Simulation summary

Br6NaRb2Rh (P-3m1)
functional: r2SCAN+D3(BJ)
unit-cell volume: 315.6 Å³
number of formula units Z: 1

ScLuO3 (P3m1)
functional: DFT (PBE)
unit cell volume: 59.30 Å³
number of formula units Z: 1

AsCrO5 (P2_1/c)
functional: r2SCAN+U+rVV10
conventional cell volume (Z = 4): 311.9 Å³

GeNi2V5 (Pmm2)
functional: DFT (r2SCAN)
unit cell volume: 99.84 Å³
number of formula units Z: 1

Pt12SnY3 (P4/mmm)
functional: DFT (r2SCAN)
cell volume V: 271.5 Å³
number of atoms in the cell: 16

KSSbSe (P-1)
functional: r2SCAN+rVV10
unit-cell volume (8 atoms): 243.6 Å³

RbRh2Sb2 (I4/mmm)
functional: r2SCAN+rVV10
volume of the conventional unit cell: 258.2 Å³
number of formula units Z: 2

Na3NbS2Se2 (Fmm2)
functional: DFT (r2SCAN)
volume of the conventional unit cell: 788.1 Å³
number of atoms in the cell: 32

Al5P2As3 (I-4m2)
functional: MACE-MPA-0 (machine-learned potential)
cell volume: 445.2 Å³
number of atoms in the cell: 20
volume per atom: 22.26 Å³

AgPd2Sn (Fm-3m)
functional: DFT (PBEsol)
volume of the unit cell: 261.2 Å³
number of atoms in the cell: 16

IrRh6Zn (P4/mmm)
functional: PET-OMAD-S (machine-learned potential)
unit cell volume: 108.2 Å³
number of formula units Z: 1

BiInSe2 (R-3m)
functional: N12
unit-cell volume (hexagonal axes, 12 atoms): 340.7 Å³